Within DFT-PBEsol, Ni₃MnTe₄ (P4̄3m, No. 215) (remark: not the ground state; doubtful: the run may have ended in a false, metastable or unconverged electronic or spin state) is found to have a net moment of 2.38 μB/formula unit.